Simulation summary

OsNa4H6 (#167) | HSE06 | calculated Eg (direct): 3.36 eV | calculated E_gap with SO coupling: 2.99 eV | calculated minimum direct band gap with spin-orbit coupling: 2.99 eV
zinc-blende CdTe (F-43m), Ga on Cd's site next to interstitial H | HSE06 | metastable E(+2/+1) - E_VBM: 0.85 eV | metastable E_CBM - E(+2/+1): 0.66 eV | metastable E(+1/0) - E_VBM: 0.38 eV | metastable E_CBM - E(+1/0): 1.13 eV